First-principles data

orthorhombic BaSrCa6Se8 (Imm2) was studied in PBEsol+D3(BJ) (remark: doubtful: it includes the strain energy of another functional's geometry), where its energy relative to the composition-weighted average of BaCa3Se4 and SrCa3Se4 in their Imma forms equals 4.678 meV/atom.